Computed values

According to r²SCAN, K3Ta3O6(BO3)2 (space group P-62m) has a density of 5.54 g/cm³ and a cohesive energy of 6.48 eV/atom. Experiment gives it a density of 5.61 g/cm³ (single crystal, measured density).

According to r²SCAN+rVV10, Zr2N2S (space group P-3m1) has a density of 5.56 g/cm³, an energy above competing phases of 11 meV/atom and a cohesive energy of 6.95 eV/atom.

According to r²SCAN, Ba2BiCoO6 (space group C2/m) has a density of 7.27 g/cm³, an energy above competing phases of 70 meV/atom and a cohesive energy of 4.76 eV/atom.

According to GGA-PBE, LaCuZnP2 (space group P3m1) has a density of 5.61 g/cm³, an energy above competing phases of -34 meV/atom and a cohesive energy of 3.97 eV/atom.

According to optB86b-vdW, Si2O3Cl2 (space group C2) has a density of 1.93 g/cm³ and an energy above competing phases of 33 meV/atom.

According to GGA-PBEsol, Pb2HgF6 (space group P21/c) has a density of 8.21 g/cm³.

According to r²SCAN+rVV10, BaGa2Se4 (space group Cccm) has a density of 4.91 g/cm³, an energy above competing phases of -29 meV/atom and a cohesive energy of 4.00 eV/atom. Experimentally, it has a density of 4.78 g/cm³ (SrAl2Se4 type, directly measured density).

At the r²SCAN level, HfOsSi (space group P21/m) shows a density of 13.88 g/cm³, an energy above competing phases of 80 meV/atom, a cohesive energy of 7.21 eV/atom and a states at Fermi level of 0.40 per eV per atom.

At the r²SCAN level, Ag2PbBr4 (space group Cmmm) shows a density of 6.10 g/cm³ and an energy above competing phases of 27 meV/atom.

At the GGA-PBE level, Li4SiB (space group R-3m) shows a density of 1.43 g/cm³, a cohesive energy of 3.01 eV/atom and a states at Fermi level of 0.21 per eV per atom.

At the r²SCAN level, Li7N2Cl (space group R-3m) shows a density of 1.58 g/cm³, an energy above competing phases of 1 meV/atom and a cohesive energy of 2.97 eV/atom.

According to r²SCAN, Pd3Ge (space group I-4) has a density of 10.81 g/cm³, an energy above competing phases of 14 meV/atom, a cohesive energy of 4.47 eV/atom and a states at Fermi level of 0.46 per eV per atom.